First-principles data

Calculations on ordered Sn0.2Si0.8C (R3m) with PET-OMat-S (machine-learned potential) (remark: without LO-TO splitting) yield a top zone-centre optical mode of 913 cm^-1.
With PBEsol, we obtain for BaPbO2 (P4/mmm) (remark: without LO-TO splitting) a top zone-centre optical mode of 271 cm^-1.
Calculations on Gd3ScO (Pm-3m) (ε_biax = +2.4% in the (001) plane, all other strains zero) with r²SCAN (remark: not the ground state; without LO-TO splitting) yield a top zone-centre optical mode of 247 cm^-1.
With PBEsol, we obtain for TaCr2 (Fd-3m) (+2.25% biaxial strain in the (111) plane) (remark: without LO-TO splitting) a top zone-centre optical mode of 404 cm^-1.
With r2SCAN+rVV10, we obtain for VCl5 (P-1) (remark: without LO-TO splitting) a top zone-centre optical mode of 425 cm^-1.
With EAM (force field), we obtain for PtCu6 (Fmmm) (remark: without LO-TO splitting) a top zone-centre optical mode of 242 cm^-1.
Calculations on ScAg3As2O8 (C2/m) (under 4 GPa) with r²SCAN (remark: without LO-TO splitting) yield a top zone-centre optical mode of 870 cm^-1.
With PET-OMat-S (machine-learned potential), we obtain for CdZn2Te3 (P3m1) (remark: without LO-TO splitting) a top zone-centre optical mode of 177 cm^-1.